Simulation summary

| Crystal | Symmetry | Method | Density [g/cm³] | Cohesive energy [eV/atom] | States at Fermi level [per eV per atom] |
|---|---|---|---|---|---|
| cubic TiPt2Zn | Fm-3m | r2SCAN meta-GGA | 13.98 | 5.20 | 0.59 |